DFT results

Compound & Symmetry & Case & Functional & Result \\
\hline
HfNi3 & Pm-3m & - & HISS & lowest optical-branch frequency at the BZ center (negative for an imaginary mode) 143.5 1/cm \\
Lu2InSn3O6 & C2/m, No. 12 & -3% biaxial strain in the (010) plane, other dimensions held & SevenNet-l3i5 (machine-learned potential) & lowest optical-branch frequency at the BZ center (negative for an imaginary mode) 38.87 1/cm \\
Pb3Sn2Se2Te3 & R3m, No. 160 & - & PET-OMAD-S (machine-learned potential) & lowest optical-branch frequency at the BZ center (negative for an imaginary mode) 33.29 1/cm \\
chalcopyrite CdSiAs2 & I-42d & +1% biaxial strain in the (100) plane & HSE06 & lowest optical-branch frequency at the BZ center (negative for an imaginary mode) 53.22 1/cm \\
BaGaH5 & P21, No. 4 & - & PBEsol & lowest optical-branch frequency at the BZ center (negative for an imaginary mode) -55.30 1/cm; average ε_∞ 4.403; long-wavelength index of refraction (isotropic average) 2.098 \\
Sb2AsS2 & C2/m & at 2 GPa & r2SCAN+D3(BJ) & lowest optical-branch frequency at the BZ center (negative for an imaginary mode) 35.13 1/cm \\
ordered Sn0.25Si0.75 & P-3m1, No. 164 & - & PBEsol & lowest optical-branch frequency at the BZ center (negative for an imaginary mode) 46.51 1/cm \\
HfS2 & Pca21, No. 29 & - & MACE-MPA-0 (machine-learned potential) & lowest optical-branch frequency at the BZ center (negative for an imaginary mode) 53.16 1/cm \\